First-principles data

compound & space group & case & functional & remark & result \\
\hline
ordered CuGa0.5Al0.5Se2 & I-42m & point defect Cd_Al, sublattice concentration 1/5 & optB86b-vdW & doubtful: it includes the strain energy of another functional's geometry & substitution energy 1.10 eV \\
Ag2PdF4 & I4/mmm & (213) surface, ending in F (out of AgF2) over AgF (out of AgF2) and Pd, from the bulk band edges & r2SCAN & - & surface electron affinity 4.69 eV \\
CaNiMn4N4 & P2_1/m & - & r2SCAN & - & density 5.30 g/cm³; energy above competing phases 139 meV/atom; cohesive energy 4.42 eV/atom; states at Fermi level 0.40 per eV per atom \\
ordered Hf0.5Zr0.5O2 & Pc & point defect V_Hf, ordered alloy structure & HSE06 & v_Hf can rearrange into a lower defect & transition level above valence band (-2/-4) 1.91 eV; transition level below conduction band (-2/-4) 3.67 eV \\
HfSSe & - & sheet, two layers, parallel, Se over S & r2SCAN+D3(BJ) & - & calculated smallest direct gap 1.892 eV \\
amorphous SiO2/HfO2 gate stack with 50% Al–50% Tb oxide dipole layer & - & - & r2SCAN & a learned potential made the glass & threshold shift -0.133 V; added thickness 2.29 Å; energy per cation from its crystalline oxide 0.155 eV \\
Ga2Se3(010) on tetragonal BaTiO3(110) & - & - & r2SCAN+rVV10 & - & work of separation 1.01 J/m²; shortest distance across 1.88 Å; interface dipole 1.55 eV \\
ZrTiMo & P3m1 & - & PET-OMAD-S (machine-learned potential) & - & shear modulus (Hill average) 29.67 GPa; Young's modulus (Hill average) 82.63 GPa; elastic constant C11 169.0 GPa; elastic constant C12 138.0 GPa; elastic constant C13 99.55 GPa; elastic constant C33 152.5 GPa \\
K2NaPbF6 & P2_1/c & - & r2SCAN shifted to the HSE06 gap & - & refractive index at long wavelengths 1.63; electronic permittivity 2.65; refractive index at 589 nm 1.44; birefringence at long wavelengths 0.062; birefringence at 589 nm 0.106; onset of direct absorption at 1 per μm 1.55 eV \\
Ti9O2N4 & P-3c1 & - & r2SCAN & - & permittivity at 633 nm (ε1) 2.6; permittivity at 633 nm (ε2) 18 \\
Ag2Hg7P8Br6 & C2/m & - & r2SCAN & - & hole mass (along c) 0.44 m_e; hole mass (normal to the bc plane) 1.4 m_e; hole mass (along b) 1.6 m_e \\
TiTa2O6 & C2/m & - & r2SCAN+U & - & volume 11.5 Å³/atom \\
MoGa12 & Im-3m & - & anisotropic Eliashberg theory in r2SCAN & - & superconducting temperature by anisotropic Eliashberg theory in r2SCAN, with any correction for spin-orbit coupling 0.0 K \\
NiCuGeAs & R-3m & (0001) surface & the study of adsorption in HSE06 (starting from r2SCAN+rVV10's structures) & - & adsorption energy of COOH by HSE06 -0.11 eV; adsorption energy of HCOO by HSE06 -0.46 eV; adsorption energy of COOH less that of HCOO by HSE06 0.35 eV \\
LiLaAlSbO6 & P312 & temperature: 300, grain: 20 & r2SCAN & - & lattice thermal conductivity along c at 300 K by the Boltzmann equation in r2SCAN 4.46 W/(m K) \\
K3LuV2O8 & P-3m1 & - & GW (G0W0@r2SCAN) & - & calculated band gap 6.00 eV \\
NaSCN·2H2O & P-1 & - & r2SCAN+rVV10 & - & shear modulus 6.8 GPa; Young's modulus 18.1 GPa; Poisson ratio 0.34; density 1.59 g/cm³; hydrostatic bulk modulus 18.6 GPa; universal anisotropy index 0.79 \\
AcCo2Si2 & I4/mmm & double counting: fixed, bands: r2scan, kelvin: 600 & r2SCAN+DMFT at 600 K with a fixed double counting, paramagnetic & - & paramagnet's gap by DMFT 0.0 eV; mass enhancement by DMFT 1.38; paramagnet's largest lasting local moment along one axis by DMFT 0.26 μB; largest instantaneous local moment along one axis by DMFT 1.34 μB \\
rhombohedral BiI3 & - & point defect Ni_Bi & r2SCAN+rVV10 with HSE06 band edges & - & emission width at 300 K (electron capture at charge 0) 0.39 eV \\
P4/mmm MnPt(110) on F-43m ZnS(110) & - & - & r2SCAN+rVV10 with HSE06 band edges & this method failed a lab check: a barrier's change between two metals on one substrate & electron barrier 1.38 eV; hole barrier 2.02 eV \\
Hf8FeZn2 & C2/m & - & r2SCAN & - & electrons per atom (filled shells, Hf 5d) 3.2; band centre from the Fermi level (filled shells, Hf 5d) -1.69 eV; electrons per atom (filled shells, Fe 3d) 6.9; band centre from the Fermi level (filled shells, Fe 3d) -1.63 eV; electrons per atom (filled shells, Zn 3d) 9.9; band centre from the Fermi level (filled shells, Zn 3d) -7.35 eV \\
La6GeS4 & Cmcm & - & r2SCAN+rVV10 & - & formation energy -1.97 eV/atom \\
CoAl on β-Ga2O3(010) & - & - & r2SCAN & - & interface energy 1.04 J/m² \\
BiS2(10-1) on BaSnO3(100) & - & - & r2SCAN+rVV10 & - & work of separation 1.16 J/m²; shortest distance across 2.31 Å; interface dipole 1.19 eV \\